Calculated properties

## cesium silver zirconium fluoride (CsAg2ZrF8) (space group P-1, no. 2)
r²SCAN results
D_calc: 4.84 g cm⁻³
signed distance to the hull of all other phases (positive above): 38 meV atom⁻¹
atomisation energy per atom: 4.33 eV/atom
total density of states (TDOS) at E_F: 0.08 per eV per atom